{"compound": "monoclinic Ba6PtS5", "space_group": "C2/m", "method": "r2SCAN+rVV10", "energy above hull [meV/atom]": 32, "cohesive energy [eV/atom]": 5.06, "density [g/cm³]": 5.02, "formation energy with spin-orbit coupling [eV/atom]": -2.134}
{"compound": "orthorhombic Sc3GeS2", "space_group": "Immm", "method": "r2SCAN", "mean on site force constant (Sc) [N/m]": 113, "mean on site force constant (Ge) [N/m]": 172, "mean on site force constant (S) [N/m]": 123}
{"compound": "hexagonal CaNi3B2", "space_group": "P6422", "method": "r2SCAN", "states at the Fermi level per eV per atom of its element (Ca 3d)": 0.11, "states at the Fermi level per eV per atom of its element (Ni 3d)": 0.34, "states at the Fermi level per eV per atom of its element (B 2p)": 0.22}
{"compound": "hexagonal CsCoCl3", "space_group": "P63/mmc", "method": "r2SCAN+U+rVV10", "distance to the next valence band of its spin [eV]": 0.00}
{"compound": "monoclinic Ba2AuSi2", "space_group": "C2/m", "method": "r2SCAN", "remark": "metallic, and in good metals electrons carry most of the heat", "bulk over shear modulus": 1.74, "longitudinal sound speed [km/s]": 3.52, "transverse sound speed [km/s]": 2.01, "mean sound speed [km/s]": 2.23, "Debye temperature [K]": 216, "minimum lattice thermal conductivity [W/(m K)]": 0.45}
{"compound": "tetragonal V5RuGe2", "space_group": "P-4m2", "method": "r2SCAN", "remark": "metallic, and in good metals electrons carry most of the heat", "electronic thermal conductivity by Wiedemann Franz at 300 K [W/(m K)]": 10, "bulk over shear modulus": 1.78, "longitudinal sound speed [km/s]": 6.94, "transverse sound speed [km/s]": 3.93, "mean sound speed [km/s]": 4.37, "Debye temperature [K]": 551, "minimum lattice thermal conductivity [W/(m K)]": 1.5}
{"compound": "ZrCuSn2", "space_group": "P4/nmm", "method": "r2SCAN", "plasma energy (a) [eV]": 4.8, "plasma energy (c) [eV]": 3.6}
{"compound": "orthorhombic VO(AsO4)", "space_group": "Pnma", "method": "r2SCAN+U", "density [g/cm³]": 3.77, "energy above competing phases [meV/atom]": -18}
{"compound": "orthorhombic La3ReO8", "space_group": "Cmcm", "method": "r2SCAN", "mean Bader basin volume (La) [Å³]": 18.2, "mean Bader basin volume (Re) [Å³]": 8.6, "mean Bader basin volume (O) [Å³]": 13.2}
{"compound": "hexagonal LiMgBi", "space_group": "P63mc", "method": "PBEsol", "lowest optical phonon at the zone centre (negative if imaginary) [cm⁻¹]": 43.22}
{"compound": "orthorhombic In8P7As", "space_group": "Fmm2", "method": "PBEsol+D3", "remark": "doubtful: it includes the strain energy of another functional's geometry", "formation energy [eV/atom]": -0.21}
{"compound": "SrLaCuSe2S", "space_group": "Cmcm", "method": "r2SCAN+rVV10 shifted to the HSE06 gap", "calculated onset above band gap [eV]": 0.59, "onset of direct absorption at 10 per μm [eV]": 3.51, "direct absorption at 589 nm [per μm]": 0.00, "efficiency of an ideal solar cell 0.5 μm thick by direct absorption [%]": 8.3}
{"compound": "Ba9Pb3N2", "space_group": "P-3m1", "method": "r2SCAN", "mean Bader charge (Ba) [e]": 1.11, "mean Bader charge (Pb) [e]": -2.13, "mean Bader charge (N) [e]": -1.79}
{"compound": "rhombohedral CsNdTe2", "space_group": "R-3m", "method": "HSE06", "electronic permittivity": 5.75, "refractive index": 2.40, "birefringence": 0.286, "reflectance below the gap": 0.169, "electronic polarisability [Å³ per formula unit]": 24.1}
{"compound": "monoclinic Na2CrSe3", "space_group": "C2/m", "method": "r2SCAN", "states at the Fermi level per eV per atom of its element (Cr 3d)": 0.39, "states at the Fermi level per eV per atom of its element (Se 4p)": 0.50}
{"compound": "Pm-3m SrHg(110) on P6322 CaTa4O11(11-20)", "method": "r2SCAN+rVV10 with HSE06 band edges", "remark": "this method failed a lab check: a barrier's change between two metals on one substrate", "electron barrier [eV]": 0.93, "hole barrier [eV]": 4.02}